Computed values

## Y3Ag2Si3 [Cmcm, #63]
r2SCAN results
magnetic moment per atom: 0.12 μB per atom

## Sr2NiTeO6 [Immm, #71], spins up-up-down
PBEsol results
magnetic moment per atom: 0.07 μB per atom

## Zn4MnTe5 [Cm, #8]
r2SCAN+rVV10 results
magnetic moment per atom: 0.00 μB per atom

## Cs2F [P-4m2, #115]
r2SCAN+rVV10 results
magnetic moment per atom: 0.00 μB per atom

## TiRu4Ta3O16 [Pmm2]
r2SCAN results
remark: the magnetic order is undecided
magnetic moment per atom: 0.12 μB per atom

## Mg3Ti4(PO4)6 [P-1]
r2SCAN+U results
magnetic moment per atom: 0.11 μB per atom

## BiCdO2I [Pnma, #62]
HSE06+D3 results
magnetic moment per atom: 0.00 μB per atom

## La3Sc2 [R-3m]
r2SCAN results
magnetic moment per atom: 0.00 μB per atom

## Ag3CoF6 [Immm, #71]
r2SCAN+U results
magnetic moment per atom: 0.00 μB per atom

## MgMnTeO6 [P312, #149]
HSE06 results
magnetic moment per atom: 0.00 μB per atom

## Li3VS4 [I-42m, #121]
r2SCAN results
magnetic moment per atom: 0.00 μB per atom

## ScGeTe [P-3m1, #164]
r2SCAN results
magnetic moment per atom: 0.00 μB per atom

## Ca12Ni6In [Im-3, #204]
r2SCAN results
magnetic moment per atom: 0.13 μB per atom

## Ir3Ga [P63/mmc, #194]
r2SCAN results
magnetic moment per atom: 0.00 μB per atom

## Rh3Pt2Ga2 [Ibam, #72]
r2SCAN results
magnetic moment per atom: 0.00 μB per atom

## Tl2Cr3S6 [C2/m, #12]
r2SCAN results
magnetic moment per atom: 0.75 μB per atom

## Ti2Si2O7 [C2/m, #12]
PBEsol results
magnetic moment per atom: 0.00 μB per atom

## Y2Co2Si2C [C2/m, #12]
r2SCAN results
magnetic moment per atom: 0.00 μB per atom

## 6H-Ba3CeRu2O9
r2SCAN results
magnetic moment per atom: 0.00 μB per atom

## AmPt6B2 [P6/mmm]
r2SCAN results
magnetic moment per atom: 0.00 μB per atom

## Fe2NiZnC [P4/mmm]
r2SCAN results
magnetic moment per atom: 0.97 μB per atom

## Yb3Ge5 [P-62m]
r2SCAN results
magnetic moment per atom: 0.00 μB per atom

## Sc7AsS5 [Cmcm]
r2SCAN+rVV10 results
remark: the magnetic order is undecided
magnetic moment per atom: 0.05 μB per atom

## Ca2CoIr [R3m, #160]
r2SCAN+rVV10 results
magnetic moment per atom: 0.00 μB per atom

## Ba2CoZnSe6 [Fm-3m, #225]
SOGGA11 results
magnetic moment per atom: 0.13 μB per atom

## Cs2KPu3O12 [R-3m, #166]
r2SCAN results
magnetic moment per atom: 0.06 μB per atom

## FePt2Pd [Pmmm, #47]
MS-B86bl results
magnetic moment per atom: 0.99 μB per atom

## B2 YMg [Pm-3m, #221]
r2SCAN+rVV10 results
magnetic moment per atom: 0.00 μB per atom

## CuFe2I6Br2 [P-1, #2]
r2SCAN+U+rVV10 results
magnetic moment per atom: 0.00 μB per atom